Computed values

Formula  Space group  Case  Method  Electronic specific heat coefficient Cel/T [mJ/(mol K²)]
Ru2CoAg(11-20) surface  P3m1  film thickness 4.0 Å  PBEsol+DMFT  77.16
Ti4ZrN4  I4/m  -  PBEsol+DMFT  10.485
SrCaRh3Zn  R3m  -  PBEsol+DMFT  9.042
Mg4CoPt3Sb4  P-43m  -  PBEsol+DMFT  12.42